With r2SCAN, we obtain for CsCdTlCl6 in P312 a unit cell volume (9 atoms) of 314.5 Å³.
Calculations on scheelite-type hafnium germanate with PBEsol yield a unit cell volume of 244.8 Å³ and a number of formula units Z of 4.
Calculations on LiI·H2O in Pmma with r²SCAN+rVV10 yield a unit cell volume (10 atoms) of 151.4 Å³.
Calculations on LaFCl2 in R3m with SevenNet-0+D3(BJ) (machine-learned potential) yield a unit cell volume (hexagonal axes, Z = 3) of 278.8 Å³ and a volume per atom of 23.23 Å³.
Calculations on Li2CuBi in Fm-3m with vdW-DF-cx yield a unit cell volume of 267.4 Å³ and a number of atoms in the cell of 16.
Calculations on Sc2F3Cl3 in P-6m2 with PET-MAD-S 1.6 (machine-learned potential) yield a unit cell volume of 127.3 Å³ and a number of atoms in the cell of 8.
With PBEsol, we obtain for CuPt4Ag3 in P3m1 a unit cell volume of 121.2 Å³ and a number of formula units Z of 1.
With SevenNet-l3i5 (machine-learned potential), we obtain for BaSrCa2Nb4O12 in I4mm a unit cell volume of 550.6 Å³ and a number of atoms in the cell of 40.
With PET-OMAD-S (machine-learned potential), we obtain for ordered NbW0.2Mo0.8 in P4/mmm a unit cell volume of 163.4 Å³ and a number of atoms in the cell of 10.
With r²SCAN+rVV10, we obtain for ScAlP2 in I41/amd a unit cell volume of 281.1 Å³, a number of formula units Z of 4 and a volume per atom of 17.57 Å³.
Calculations on PbIBr (lead bromoiodide) in Pnma with PBE yield a unit cell volume of 556.6 Å³ and a number of formula units Z of 4.
With TM, we obtain for YRh2B2C in I4/mmm a unit cell volume of 145.9 Å³ and a number of formula units Z of 2.